We ran r2SCAN meta-GGA on Zn5Ga2Al2 in Imma, No. 74 and found that its electrons per atom (filled shells, Zn 3d) is 9.9, its band centre from the Fermi level (filled shells, Zn 3d) is -8.01 eV, its electrons per atom (filled shells, Ga 4s) is 1.5, its band centre from the Fermi level (filled shells, Ga 4s) is -6.37 eV, its electrons per atom (filled shells, Ga 4p) is 2.8 and its band centre from the Fermi level (filled shells, Ga 4p) is -4.11 eV.

We ran r2SCAN with spin–orbit coupling on Cs4V2O3S4 in Pnma, No. 62 and found that its r2SCAN gap with the coupling is 2.03 eV.

When CsKAg2O4 in C2, No. 5 (biaxially strained by -1% in the (001) plane) is calculated with B3PW91, the computed band gap is 3.1 eV.

When Ti2Ta in P6/mmm is calculated with r2SCAN meta-GGA, the mean interband ε2 from 800 to 2500 nm is 36.

When the FeAl/Si(111) metal-semiconductor junction is calculated with r2SCAN with HSE06 band edges (remark: this method failed its lab check), the electron barrier is 0.27 eV and the hole barrier is 0.85 eV.

We ran r2SCAN meta-GGA on Y3Ru2Ag in P4/mmm, No. 123 and found that its resistivity times mean free path along worst axis is 24.2 ×10⁻¹⁶ Ω m².

When cubic ZrO2(111) covered by AlNbO4(001) is calculated with r2SCAN+rVV10, the work of separation is 1.54 J/m², the shortest distance across is 2.02 Å and the interface dipole is 0.23 eV.

We ran PBEsol+DMFT on Gd2Mn2O7 in C2/m, No. 12 (uniaxial ε_[100] = -3.6%, ε_⊥ = 0) and found that its largest lasting moment of a d shell in the paramagnet is 2.760 μB and its largest instantaneous moment of a d shell is 3.055 μB.

When Sc6Rh5Si in Cmmm, No. 65 is calculated with r2SCAN meta-GGA, the states at the Fermi level is 0.36 per eV per atom.

When CaV2PdO8 in P-3, No. 147 is calculated with DFT (PBEsol) (remark: without LO-TO splitting), the highest zone-center phonon is 968 cm-1.

When Ho3Os in Pnma, No. 62 is calculated with r2SCAN meta-GGA, the states at the Fermi level is 0.63 per eV per atom.

When the BiNbO4(010)/ZnCr2O4(111) interface is calculated with r2SCAN+rVV10 with HSE06 band edges, the valence offset (film less substrate) is -0.454 eV and the conduction offset (film less substrate) is -0.569 eV.

When CuGa4MnSe8 in R3m, No. 160 is calculated with mBEEF, the computed band gap is 0.0 eV.

We ran r2SCAN meta-GGA on D024 TiPt3 in P63/mmc and found that its unscreened plasma energy of free electrons is 1.66 eV, its least unscreened plasma energy over polarisations is 1.52 eV, its sunlight absorbed by an opaque piece is 39 %, its daylight through a 10 nm film is 9 %, its width of hyperbolic range is 0.00 eV and its mean interband ε2 from 800 to 2500 nm is 37.

We ran r2SCAN meta-GGA on Sc4Ni13C4 in Cmmm, No. 65 and found that its states at the Fermi level is 0.48 per eV per atom.

When N on Te's site in ZrGeTe4 in Cmc21 (site 4a at 0 0.22 0.42) is calculated with HSE06 hybrid DFT, the transition level above valence band (0/-1) is 0.02 eV and the transition level below conduction band (0/-1) is 0.72 eV.